Computed values

tetragonal lithium cyanamide (Li2CN2) [I4/mmm] / r²SCAN / constant-volume heat capacity at 50 K 7.0 J/(mol K) / constant-volume heat capacity at 100 K 25.0 J/(mol K) / constant-volume heat capacity at 200 K 60.0 J/(mol K) / constant-volume heat capacity at 298 K 80.0 J/(mol K) / constant-volume heat capacity at 600 K 104.5 J/(mol K) / constant-volume heat capacity at 1000 K 115.0 J/(mol K)
triclinic Ag₂AsPS₄ [P1] / r2SCAN+rVV10 / constant-volume heat capacity at 50 K 66.4 J/(mol K) / constant-volume heat capacity at 100 K 114.4 J/(mol K) / constant-volume heat capacity at 200 K 162.4 J/(mol K) / constant-volume heat capacity at 298 K 180.0 J/(mol K) / constant-volume heat capacity at 600 K 194.4 J/(mol K) / constant-volume heat capacity at 1000 K 197.6 J/(mol K)
monoclinic K₃Rh(C₂O₄)₂Cl₂·4H₂O [C2/m] / r²SCAN / constant-volume heat capacity at 50 K 126 J/(mol K) / constant-volume heat capacity at 100 K 249 J/(mol K) / constant-volume heat capacity at 200 K 387 J/(mol K) / constant-volume heat capacity at 298 K 465 J/(mol K) / constant-volume heat capacity at 600 K 579 J/(mol K) / constant-volume heat capacity at 1000 K 642 J/(mol K)
tetragonal MgGa₂SnAs₄ [I4̄2m] / r2SCAN+rVV10 / constant-volume heat capacity at 50 K 58.4 J/(mol K) / constant-volume heat capacity at 100 K 119.2 J/(mol K) / constant-volume heat capacity at 200 K 170.4 J/(mol K) / constant-volume heat capacity at 298 K 185.6 J/(mol K) / constant-volume heat capacity at 600 K 196.0 J/(mol K) / constant-volume heat capacity at 1000 K 198.4 J/(mol K)